Computed values

| Formula | Space group | Method | Remark | Magnetic moment per formula unit [μB] |
|---|---|---|---|---|
| tetragonal LaSi$_{4}$SrTc$_{4}$ | P4/mmm | r2SCAN | the magnetic order is undecided | 0.00 |
| Ba2Ag2Te3 | R-3m | r2SCAN | - | 0.00 |
| monoclinic Li$_{6}$O$_{7}$Sn$_{2}$ | C2/c | r2SCAN | - | 0.00 |
| CeCoSb2 | P4/nmm | r2SCAN | the magnetic order is undecided | 0.4 |
| Na2Au3Zn14 | R-3m | r2SCAN | - | 0.00 |
| RbCuMnN2 | P-4m2 | SCAN | another spin order may be lower | 3.0 |
| triclinic Ba$_{2}$Nb$_{10}$O$_{32}$Ta$_{5}$ | P$\bar{1}$ | r2SCAN | - | 0.00 |
| CsCl-type lanthanum antimonide | Pm$\bar{3}$m | r2SCAN+rVV10 | - | 0.00 |